Calculated properties

| Crystal | Symmetry | Functional | Remark | Result |
|---|---|---|---|---|
| Cr4SiSe8 | F-43m, cubic | r2SCAN, quasi-harmonic to first order, at constant pressure, with the electrons' part, if any | - | r2SCAN-calculated heat capacity Cp at room temperature 303 J/(mol K) |
| ZrNb3O6 | R-3, rhombohedral | r2SCAN meta-GGA | - | Cv (T = 50 K) 17 J/(mol K); Cv (T = 100 K) 66 J/(mol K); Cv (T = 200 K) 150 J/(mol K); Cv (T = 298 K) 192 J/(mol K); Cv (T = 600 K) 232 J/(mol K); Cv (T = 1000 K) 243 J/(mol K) |
| BiInS3 | Pnma, orthorhombic | r2SCAN+rVV10 | - | lattice vibrational entropy at 50 K 26.0 J/(mol K); lattice vibrational entropy at 100 K 65.0 J/(mol K); lattice vibrational entropy at 200 K 129.0 J/(mol K); lattice vibrational entropy at 298 K 173.5 J/(mol K); lattice vibrational entropy at 600 K 257.5 J/(mol K); lattice vibrational entropy at 1000 K 320.5 J/(mol K) |
| NiAgZn4 | C2/m, monoclinic | r2SCAN meta-GGA | - | E_hull 67 meV/atom; atomisation energy per atom 2.33 eV per atom; N(E_F) 0.28 per eV per atom; unrenormalized Sommerfeld coefficient γ_0 3.96 mJ/(mol K²); ρ 8.65 g/cm^3 |
| TiRuAs | P-62m, hexagonal | PBEsol+DMFT | - | linear specific heat coefficient γ 8.634 mJ/(mol K²) |
| Sc2MnNi3 | P63/mmc | r2SCAN meta-GGA | - | E_hull 0.0 meV/atom; atomisation energy per atom 4.64 eV per atom; N(E_F) 0.53 per eV per atom; unrenormalized Sommerfeld coefficient γ_0 7.56 mJ/(mol K²); ρ 6.26 g/cm^3 |
| amorphous 44.2La2O3-32.7Nb2O5-23BaO (mol%) | - | r2SCAN+rVV10 | a learned potential made the glass | lattice vibrational entropy at room temperature 2.90 k_B per atom; zero-point vibrational energy (ZPVE) 58.7 meV/atom |
| CaPdF6 | P-31c, trigonal | r2SCAN meta-GGA | - | Cv (T = 50 K) 36.8 J/(mol K); Cv (T = 100 K) 81.6 J/(mol K); Cv (T = 200 K) 137.6 J/(mol K); Cv (T = 298 K) 163.2 J/(mol K); Cv (T = 600 K) 188.8 J/(mol K); Cv (T = 1000 K) 195.2 J/(mol K) |
| MgZr5Zn4 | P4/mmm, tetragonal | r2SCAN meta-GGA | - | E_hull 29 meV/atom; atomisation energy per atom 3.84 eV per atom; N(E_F) 0.24 per eV per atom; unrenormalized Sommerfeld coefficient γ_0 5.7 mJ/(mol K²); ρ 6.48 g/cm^3 |
| Sc5Se7 | P-1, triclinic | r2SCAN+rVV10, quasi-harmonic to first order, at constant pressure, with the electrons' part, if any | - | r2SCAN-calculated heat capacity Cp at room temperature 288 J/(mol K) |
| AgCu2O4 | Imma | PBEsol+DMFT | - | linear specific heat coefficient γ 11.165 mJ/(mol K²) |
| Fe64B26Ni10 glass | - | r2SCAN meta-GGA | a learned potential made the glass | lattice vibrational entropy at room temperature 2.83 k_B per atom; zero-point vibrational energy (ZPVE) 52.6 meV/atom |
| CuGa2 with Zn substituted for 1 of the 7 Cu atoms and Al for 3 of the 14 Ga atoms | - | r2SCAN meta-GGA | - | reaction volume change ΔV/V_0 (elements → compound) -5.31 %; formation enthalpy ΔH_f -0.0693 eV/atom; E_hull (compound itself excluded from the hull) 0.035 eV/atom |
| Y2PtSi3 | P6/mmm | r2SCAN meta-GGA | - | Cv (T = 50 K) 36.6 J/(mol K); Cv (T = 100 K) 81.0 J/(mol K); Cv (T = 200 K) 119.4 J/(mol K); Cv (T = 298 K) 133.8 J/(mol K); Cv (T = 600 K) 145.2 J/(mol K); Cv (T = 1000 K) 148.2 J/(mol K) |
| Co2Ir | Pnma, orthorhombic | r2SCAN meta-GGA | - | E_hull 47 meV/atom; atomisation energy per atom 5.48 eV per atom; N(E_F) 0.88 per eV per atom; unrenormalized Sommerfeld coefficient γ_0 6.21 mJ/(mol K²); ρ 13.93 g/cm^3; ΔH_f (incl. SOC) 0.044 eV per atom |
| V2CoRh3 | Cmmm | r2SCAN meta-GGA | - | E_hull 17 meV/atom; atomisation energy per atom 5.41 eV per atom; N(E_F) 0.66 per eV per atom; unrenormalized Sommerfeld coefficient γ_0 9.36 mJ/(mol K²); ρ 9.93 g/cm^3 |